First-principles data

According to r2SCAN+rVV10, Rb2AgPS4 (P-1) has a Rb-projected mean phonon frequency of 72 cm-1, an Ag-projected mean phonon frequency of 73 cm-1, a P-projected mean phonon frequency of 402 cm-1 and a S-projected mean phonon frequency of 232 cm-1. At the r2SCAN meta-GGA level, SrAuAl4Ge2 (strontium gold aluminum germanide) (R-3m) shows a worst-axis ρ0λ of 58.9 ×10⁻¹⁶ Ω m². At the r2SCAN+rVV10 shifted to the HSE06 gap level, LiAg2AsBr6 (R3) shows a RI (long-wavelength limit) of 2.28, an optical permittivity ε_opt of 5.22, a n(589 nm) of 2.44, a long-wavelength Δn of 0.016, a birefringence (λ = 589 nm) of 0.030 and an Abbe's number of 10. According to r2SCAN meta-GGA, Ti3Zn2Ga4 (C2/m) has an average Bader volume of Ti of 11.6 Å³, an average Bader volume of Zn of 15.4 Å³ and an average Bader volume of Ga of 17.7 Å³. According to HSE06 hybrid DFT, NaCuC2 (P4/mmm) has a mean atomic volume of 17.8 Å³ per atom. At the r2SCAN+rVV10 level, Ti4NbTe8 (titanium niobium telluride) (Cm) (remark: the magnetic order is undecided) shows a net spin moment of 0.21 μB per atom. At the HSE06 hybrid DFT level, O(i) in Ag2CdO4 (silver cadmium oxide) (I41/a) shows a (+1/0) level relative to the valence band maximum of 0.78 eV and a (+1/0) level's depth below the conduction band minimum of 1.37 eV. At the r2SCAN+U level, delafossite PdCrO2 shows a minimum Cr–O interatomic distance of 1.97 angstrom and a minimum Pd–O interatomic distance of 2.01 angstrom. According to r2SCAN+rVV10 shifted to the HSE06 gap, YSbSe3 (P21/m) has a RI (long-wavelength limit) of 3.03, an optical permittivity ε_opt of 9.15, a n(589 nm) of 3.51, a long-wavelength Δn of 0.280, a birefringence (λ = 589 nm) of 0.663 and a photon energy hν at the 1 per micron onset of direct absorption of 1.75 eV. According to r2SCAN meta-GGA, Rh2CuSi (rhodium copper silicide) (P4/mmm) has a worst-axis ρ0λ of 16.1 ×10⁻¹⁶ Ω m². At the DFT (PBEsol) level, Sr3In2Sn2 intermetallic (Immm) shows a Debye temperature ΘD from the average sound velocity of 214.9 K. At the r2SCAN+rVV10 level, NaCl-type erbium antimonide shows a real part of the relative permittivity at 633 nm of 8.4 and an imaginary dielectric function ε2(633 nm) of 12. At the r2SCAN meta-GGA level, C on N's site next to P on Si's site in Si2N2O (Cmc21) shows a binding energy Eb (energy released on pairing) for (C(N)–P(Si))• from C(N)× + P(Si)• of 0.48 eV, a binding energy Eb (energy released on pairing) for (C(N)–P(Si))× from C(N)′ + P(Si)• of 1.72 eV and a binding energy Eb (energy released on pairing) for (C(N)–P(Si))′′ from C(N)′ + P(Si)′ of -0.24 eV. According to r2SCAN meta-GGA, MnPd3Cu4 intermetallic (Immm) has a C44 of 80.5 GPa, a C55 of 84.3 GPa and a C66 of 80.9 GPa. At the r2SCAN+rVV10 level, C14H18O3 (P1) shows a mh* (9° from b) of 23 m₀. According to r2SCAN meta-GGA, Zn7Ga2 intermetallic (P-31m) has a reflection dip wavelength λ_dip of 490 nm and a reflectance at the dip of 77 %.